Computed values

DFT (r2SCAN) gives AgCuGaF6 in C2/c a rms displacement along one axis at 0 K (Ag) of 0.048 Å, a rms displacement along one axis at 0 K (Cu) of 0.047 Å, a rms displacement along one axis at 0 K (Ga) of 0.043 Å and a rms displacement along one axis at 0 K (F) of 0.068 Å.